First-principles data

| Compound | Symmetry | Method | Result |
|---|---|---|---|
| K3Mo2O6F3 | P63/mmc | r²SCAN shifted to the HSE06 gap | refractive index at long wavelengths 1.77; electronic permittivity 3.12; refractive index at 589 nm 1.80; birefringence at long wavelengths 0.227; birefringence at 589 nm 0.252; Abbe number 32 |
| CoB2S4O16 | P21/c | r²SCAN+U shifted to the HSE06 gap | refractive index at long wavelengths 1.60; electronic permittivity 2.57; refractive index at 589 nm 1.62; birefringence at long wavelengths 0.026; birefringence at 589 nm 0.027; Abbe number 78 |
| CsK2CrO4 | I-42m | r²SCAN+U shifted to the HSE06 gap | refractive index at long wavelengths 1.72; electronic permittivity 2.97; refractive index at 589 nm 1.76; birefringence at long wavelengths 0.011; birefringence at 589 nm 0.010; onset of direct absorption at 1 per μm 2.58 eV |
| silver niobate (AgNbO3) | R-3 | r²SCAN shifted to the HSE06 gap | refractive index at long wavelengths 2.21; electronic permittivity 4.87; refractive index at 589 nm 2.28; birefringence at long wavelengths 0.108; birefringence at 589 nm 0.112; Abbe number 21 |
| Sr3Nb2O8 | R-3m | r²SCAN shifted to the HSE06 gap | refractive index at long wavelengths 1.90; electronic permittivity 3.59; refractive index at 589 nm 1.93; birefringence at long wavelengths 0.025; birefringence at 589 nm 0.025; Abbe number 40 |
| CsSb2O4(PO4) | C2/m | r²SCAN shifted to the HSE06 gap | refractive index at long wavelengths 1.68; electronic permittivity 2.82; refractive index at 589 nm 1.70; birefringence at long wavelengths 0.031; birefringence at 589 nm 0.034; Abbe number 48 |
| GeLi2Se4U | P2/m | r²SCAN shifted to the HSE06 gap | refractive index at long wavelengths 2.84; electronic permittivity 8.09; refractive index at 589 nm 3.29; birefringence at long wavelengths 0.286; birefringence at 589 nm 0.969; onset of direct absorption at 1 per μm 1.86 eV |
| C18H30Ni2O24Zn | C2 | r²SCAN+U+rVV10 shifted to the HSE06 gap | refractive index at long wavelengths 1.69; electronic permittivity 2.85; refractive index at 589 nm 1.72; birefringence at long wavelengths 0.273; birefringence at 589 nm 0.305; Abbe number 28 |
| O13Sb6 | Imm2 | r²SCAN shifted to the HSE06 gap | refractive index at long wavelengths 1.98; electronic permittivity 3.91; refractive index at 589 nm 2.03; birefringence at long wavelengths 0.079; birefringence at 589 nm 0.087; Abbe number 27 |
| Ba3F10Hf | Cmcm | r²SCAN shifted to the HSE06 gap | refractive index at long wavelengths 1.55; electronic permittivity 2.39; refractive index at 589 nm 1.56; birefringence at long wavelengths 0.018; birefringence at 589 nm 0.018; Abbe number 97 |
| Ba2O6PbPu | Fm-3m | r²SCAN shifted to the HSE06 gap | refractive index at long wavelengths 2.04; electronic permittivity 4.18; refractive index at 589 nm 2.10; Abbe number 21; onset of direct absorption at 1 per μm 2.96 eV; calculated onset above band gap 0.17 eV |
| CuCoP2O7 | P1 | r²SCAN+U shifted to the HSE06 gap | refractive index at long wavelengths 1.76; electronic permittivity 3.11; refractive index at 589 nm 1.81; birefringence at long wavelengths 0.134; birefringence at 589 nm 0.171; Abbe number 19 |
| O12PuY6 | R-3 | r²SCAN shifted to the HSE06 gap | refractive index at long wavelengths 2.00; electronic permittivity 3.99; refractive index at 589 nm 2.05; birefringence at long wavelengths 0.059; birefringence at 589 nm 0.066; Abbe number 26 |
| F2NaNbO2 | P21/c | r²SCAN shifted to the HSE06 gap | refractive index at long wavelengths 1.81; electronic permittivity 3.29; refractive index at 589 nm 1.85; birefringence at long wavelengths 0.183; birefringence at 589 nm 0.205; Abbe number 28 |
| Bi2TeS2 | R-3m | r²SCAN+rVV10 shifted to the HSE06 gap | refractive index at long wavelengths 4.01; electronic permittivity 16.1; refractive index at 589 nm 6.27; birefringence at long wavelengths 0.253; birefringence at 589 nm 1.272; onset of direct absorption at 1 per μm 1.83 eV |
| ordered Rb0.25Na0.75PaO3 | Im-3 | r²SCAN shifted to the HSE06 gap | refractive index at long wavelengths 1.94; electronic permittivity 3.76; refractive index at 589 nm 1.98; Abbe number 36; onset of direct absorption at 1 per μm 5.54 eV; calculated onset above band gap 0.53 eV |